First-principles data

Task: estimate the MACE-MPA-0 (machine-learned potential) result for rhombohedral InGa6Sb7 [R3m].
Answer: bulk modulus 47 GPa

Q: What does DFT (r2SCAN) give for monoclinic U2Co6Al19 [C2/m]?
A: The mean Bader charge (U) is 0.96 e, the mean Bader charge (Co) is -4.21 e and the mean Bader charge (Al) is 1.23 e.